Calculated properties

MoAs2Te2 [P3m1, trigonal] by r2SCAN+D4 → conventional cell volume 130.3 Å³, number of atoms in the cell 5
BiVC2 [P6_3mc, hexagonal] by PET-OMat-S+D3(BJ) (machine-learned potential) → cell volume V 129.9 Å³, number of formula units Z 2
V2Ir3Ga [P4/mmm, tetragonal] by DFT-PBEsol → unit-cell volume 81.38 Å³, number of formula units Z 1
Mg3Pd2Au4Zn3 [Imm2] by DFT-PBEsol → volume of the unit cell 374.2 Å³, number of atoms in the cell 24, volume per atom 15.59 Å³
Cs3SrCu2Br9 [P-3m1, trigonal] by r2SCAN+rVV10 → unit cell volume (Z = 1) 473.7 Å³
Cu2HgSiS4 [I-42m, tetragonal] by PET-MAD-S 1.6+D3(BJ) (machine-learned potential) → cell volume 301.6 Å³, number of formula units Z 2
BiFeO3 [R3c, rhombohedral] by LAK (remark: not the ground state; doubtful) → unit cell volume (hexagonal axes) 391.8 Å³, number of atoms in the cell 30, volume per atom 13.06 Å³
La3YAl8 [P-4m2] by PET-OMAD-S (machine-learned potential) → conventional cell volume 253.2 Å³, number of atoms in the cell 12
MnVO4 [Cmcm, orthorhombic] by r2SCAN+U → volume of the conventional unit cell (24 atoms) 287.8 Å³, volume per atom 11.99 Å³
LuCrCoSi2 [P4/nmm, tetragonal] by DFT-r2SCAN → unit-cell volume (Z = 2) 149.9 Å³
IrAgGe2 [Pmn2_1, orthorhombic] by DFT-PBEsol → cell volume V (Z = 2) 131.8 Å³
Ta2WMoSe8 [P3m1] by PBE+D3(BJ) → unit cell volume 246.5 Å³, number of formula units Z 1